Computed values

[r²SCAN] Sr2Ca4SeTe5 (space group C2/m): cell volume V (24 atoms) = 796.5 Å³, volume per atom = 33.19 Å³
[PBEsol] Ga₃Au (space group I4/mmm): cell volume V (Z = 2) = 137.8 Å³, volume per atom = 17.23 Å³
[r²SCAN] Mo₆Ti₇ (space group R3̄m): cell volume V (hexagonal axes) = 651.8 Å³, number of atoms in the cell = 39
[PBEsol] anatase HfO₂ (space group I4₁/amd): cell volume V (Z = 4) = 165.1 Å³, volume per atom = 13.76 Å³